Simulation summary

Task: estimate the r²SCAN with HSE06 band edges result for V_As in ordered BeGeAs1.5P0.5 (C2) (at (0, 0.77, 0), Wyckoff 2a).
Answer: transition level ε(0/+1) measured from the VBM 0.47 eV, transition level ε(0/+1) measured down from the CBM 0.85 eV, transition level ε(-1/0) measured from the VBM 0.81 eV and transition level ε(-1/0) measured down from the CBM 0.51 eV

Task: estimate the r²SCAN+D3(BJ)-ATM result for BaTiO3 (R-3).
Answer: εs 16.3
Measurements on BaTiO3 (P4mm) find a static permittivity of 1200 (at 3 GHz).

Task: estimate the r²SCAN+rVV10 with HSE06 band edges result for F_Se in AgGaP2Se6 (P-31c).
Answer: transition level ε(-1/+1) measured from the VBM 0.72 eV and transition level ε(-1/+1) measured down from the CBM 0.64 eV

Q: What does DFT-r2SCAN give for La2ZnPdO6 (P2_1/c)?
A: The average on-site harmonic force constant for lanthanum is 172 N/m, the average on-site harmonic force constant for zinc is 151 N/m, the average on-site harmonic force constant for palladium is 570 N/m and the average on-site harmonic force constant for oxygen is 161 N/m.